First-principles data

With r²SCAN, we obtain for Mg2NbRh4In in P4/mmm a V_zz(In) of -0.72 ×10²¹ V/m², an EFG asymmetry (In) of 0.00, an In quadrupolar coupling magnitude of 13.5 MHz and a highest pure quadrupole resonance frequency of indium of 2.25 MHz.